Ag2FeGeSe4 [Pmn21] by time-dependent LDA → main peak of electron energy loss by TDDFT 17.1 eV